DFT results

MnIn (P4/mmm) / r²SCAN+rVV10 (remark: other calculations of this phase find no net moment) / net moment: 3.71 μB per formula unit
Fe2MnGeN (I4/mcm) / v2-sregTM / net moment: 1.96 μB per formula unit
BeC2 (P6/mmm) / r²SCAN / net moment: 0.00 μB per formula unit
K3Ce2VS6 (C2/m) / r²SCAN+rVV10 / net moment: 4.00 μB per formula unit
Tl2Mn2O7 (Fd-3m) / r²SCAN / net moment: 6.00 μB per formula unit
MoPt2Co (Cmcm) / r²SCAN (remark: other calculations of this phase find no net moment) / net moment: 1.82 μB per formula unit
Li4VBr6F (I-4m2) / r²SCAN+rVV10 / net moment: 0.00 μB per formula unit
MnB4 (P21/c) / rVV10 / net moment: 0.00 μB per formula unit
PbCl2 (P-6) / r²SCAN+rVV10 / net moment: 0.00 μB per formula unit
La9Ni38 (R-3m) / r²SCAN (remark: the magnetic order is undecided) / net moment: 11.17 μB per formula unit
MgFeP (P-62m) / r²SCAN / net moment: 0.00 μB per formula unit
layered Li2MnO3 (C2/m) / PBE / net moment: 0.00 μB per formula unit
Gd4AgCoO8 (Cmmm) / PBE+U (remark: another spin order may be lower) / net moment: 30.00 μB per formula unit
CoF3 (C2/c) / r²SCANh / net moment: 0.00 μB per formula unit
Fe2O3 (R-3c) / PBEsol (remark: other calculations of this phase find no net moment) / net moment: 3.03 μB per formula unit
Sn5C (Pmma) / r²SCAN / net moment: 0.00 μB per formula unit
FeB7As8O32 (I-4) / r²SCAN+U (remark: the magnetic order is undecided) / net moment: 5.00 μB per formula unit
CoIr2In3 (P-3m1) / LDA (remark: another spin order may be lower) / net moment: 0.66 μB per formula unit
monoclinic ZnP2 / r²SCAN+rVV10 / net moment: 0.00 μB per formula unit
δ-AlO(OH) (Pmn21) / r²SCAN / net moment: 0.00 μB per formula unit
Mg20Sb13 (P-3) / r²SCAN+rVV10 / net moment: 0.00 μB per formula unit
FeTaSe4 (P-6m2) / rev-vdW-DF2 (remark: another spin order may be lower) / net moment: 1.52 μB per formula unit
zircon-type NbBO4 / r²SCAN+D4 / net moment: 0.00 μB per formula unit
Na2LiUS4 (P2/m) / r²SCAN / net moment: 0.00 μB per formula unit